1. cubic HfRu(100)/cubic ScPtSb(100) interface, fit 3: r²SCAN+rVV10 (remark: this method failed a lab check: work of separation) work of separation 2.91 J m-2
2. K2MgNp2Se6 in C2/m, monoclinic: r²SCAN+rVV10 magnitude of ms(Np) with SOC 2.87 Bohr magnetons
3. AmO12Sb5 in R-3m, rhombohedral: r2SCAN convex hull distance ΔE_hull 11 meV per atom, atomization energy per atom 4.50 eV per atom, ρ_calc 6.92 g/cm³, SOC-corrected formation energy -1.765 eV per atom
4. AuIn2Y in P4/mmm, tetragonal: r2SCAN ρλ figure of merit along the worst transport axis 13.9 ×10⁻¹⁶ Ω m²
5. Ni(111) bonded to SrO(001): r²SCAN+rVV10 (remark: this method failed a lab check: a work of adhesion's change between two substrates) work of separation 0.97 J m-2, W_adh (upper limit 2 × metal surface energy) 0.97 J m-2, contact angle 128 °
6. C2CaCoRu in I-4m2, tetragonal: r2SCAN shear modulus 49.3 GPa, Young's modulus E 132 GPa, transverse contraction ratio 0.33, ρ_calc 5.80 g/cm³, hydrostatic bulk modulus 124 GPa, elastic anisotropy (universal index) 9.9
7. Hg0.1875Zn0.8125Se/ZnS0.25Se0.75, (001) orientation, at the in-plane lattice constant of GaAs: HSE06+SOC electron barrier from Hg0.1875Zn0.8125Se into ZnS0.25Se0.75 0.516 eV, hole barrier from Hg0.1875Zn0.8125Se into ZnS0.25Se0.75 0.248 eV, calculated energy gap of Hg0.1875Zn0.8125Se 1.66 eV, calculated energy gap of ZnS0.25Se0.75 2.42 eV
8. Cu2O4W in P-1, triclinic, substitutional C on the O site (C_O), Wyckoff position 2i (0.13, 0.66, 0.6): HSE06 (+1/0) CTL above the VBM 0.34 eV, (+1/0) CTL below the CBM 2.00 eV, (0/−1) CTL above the VBM 0.56 eV, (0/−1) CTL below the CBM 1.78 eV, (−1/−2) CTL above the VBM 1.67 eV, (−1/−2) CTL below the CBM 0.66 eV